Simulation summary

Crystal & Space group & Theory & Result \\
\hline
K4ZnSb2 & R-3m & PET-OMAD-S (machine-learned potential) & conventional cell volume (hexagonal axes, Z = 3) 868.5 Å³ \\
VMnFeMg & F-43m & PET-OMat-S (machine-learned potential) & conventional cell volume (16 atoms) 211.5 Å³ \\
Ag5CuGaSn & Pmm2 & PBE & conventional cell volume (8 atoms) 141.7 Å³; volume per atom 17.72 Å³ \\
InSbSeTe2 & R3m & rev-vdW-DF2 & conventional cell volume (hexagonal axes) 452.1 Å³; number of atoms in the cell 15 \\